{"formula": "Mg₃ZnO₄", "sg": "Pmn2₁", "case": "temperature: 300, mass of: Zn, mass: 24.3", "xc": "Boltzmann equation in the hybrid HSE06, with Zn's mass set to 24.3", "⟨κ_l⟩ (300 K, BTE, HSE06, one element assigned a different mass) [W/(m·K)]": 75.79, "κ_L along the highest-κ_L direction with one element's mass modified (BTE, HSE06, 300 K) [W/(m·K)]": 82.36, "HSE06 Boltzmann-transport lattice thermal conductivity κ_l along the poorest-conducting direction at 300 K after mass substitution on one element [W/(m·K)]": 71.74, "ratio of maximum to minimum directional lattice thermal conductivity at 300 K from the Boltzmann transport equation with HSE06 and a modified atomic mass for one element": 1.15, "mean lattice thermal conductivity κ_l at 300 K from HSE06 Boltzmann transport, with all elements monoisotopic and one assigned a different mass [W/(m·K)]": 82.81, "phonon ⟨Γ/ω⟩ at 300 K (HSE06, BTE, modified mass for one element) [%]": 0.48}